Computed values

- KMn$_2$InBr$_6$ [#15]: r²SCAN+U+rVV10 quadrupole coupling size (Mn) 31.9 MHz, highest NQR line (Mn) 8.95 MHz, field gradient Vzz (In) -1.43 ×10²¹ V/m², field gradient's asymmetry (In) 0.51, quadrupole coupling size (In) 26.6 MHz, highest NQR line (In) 4.35 MHz
- Ni$_3$Pd$_3$Pt [#148]: DFT (r2SCAN) shear modulus 64.9 GPa, Young's modulus 175 GPa, Poisson ratio 0.35, density 12.3 g/cm³, hydrostatic bulk modulus 192 GPa, universal anisotropy index 0.66
- W$_2$N$_3$ [#194]: r²SCAN+rVV10 exfoliation energy 32.1 meV/Å², exfoliation energy 46 meV/atom, exfoliation energy from a better stacking 39.3 meV/Å², layer states at Fermi level 0.36 per eV per atom, layer work function 7.22 eV
- HfZr3S8 [R-3m]: r²SCAN+rVV10 energy of formation -1.79 eV/atom
- TaRh$_2$Al [#123], at the lattice parameters of WRh$_2$Al: hybrid DFT (HSE06) lowest optical phonon at the zone centre (negative if imaginary) 138.4 cm⁻¹
- Nb2VS4 [C2/m]: DFT (r2SCAN) volume 17.4 Å³/atom
- ordered Zn$_{0.5}$Hg$_{0.5}$Se$_{0.25}$S$_{0.5}$Te$_{0.25}$ [#6]: WC (remark: doubtful: it includes the strain energy of another functional's geometry) energy of formation -0.35 eV/atom
- Cs$_2$LiCr(CN)$_6$ [#225]: DFT (r2SCAN) field gradient Vzz (C) -6.15 ×10²¹ V/m², field gradient's asymmetry (C) 0.00, field gradient Vzz (N) -9.10 ×10²¹ V/m², field gradient's asymmetry (N) 0.00, quadrupole coupling size (N) 4.50 MHz, highest NQR line (N) 3.37 MHz
- C$_{12}$H$_{32}$S$_2$Si$_4$ [#2]: r²SCAN+rVV10 shifted to the HSE06 gap refractive index at 589 nm (at 25° from b) 1.68, refractive index at 589 nm (at 15° from a) 1.69, refractive index at 589 nm (at 42° from c) 1.74
- YAuO3 [P21/m], at 600 K: DFT (r2SCAN) cubic forces at classical thermal displacements percent of harmonic 21, four phonon percent of heat carrying phonons scattering 8, tunnelling percent of conductivity 5
- ordered Cs$_{0.5}$K$_{0.5}$Cl$_3$ [#10]: r²SCAN+rVV10 shifted to the HSE06 gap refractive index at 589 nm (at 47° from c) 1.62, refractive index at 589 nm (at 38° from b) 1.62, refractive index at 589 nm (at 43° from a) 2.74
- NaCuZrS$_3$ [#63], Cu vacancy, defect formation energy minimized over growth conditions: r²SCAN with HSE06 band edges formation energy with Fermi level in mid gap 0.35 eV
- Sr$_4$P$_2$O [#64]: r²SCAN+rVV10 energy above hull 0.0 meV/atom, cohesive energy 4.34 eV/atom, density 3.89 g/cm³
- La$_4$CoAu$_3$ [#123]: DFT (r2SCAN) states at the Fermi level 0.83 per eV per atom
- PbZrO3 [Pbam]: hybrid DFT (HSE06) calculated least direct gap 3.93 eV, density 8.03 g/cm³, energy above competing phases 44 meV/atom; vs measured: density = 8.3 g/cm³
- NaBe$_2$(BO$_3$)F$_2$ [#5]: DFT (r2SCAN) density 2.43 g/cm³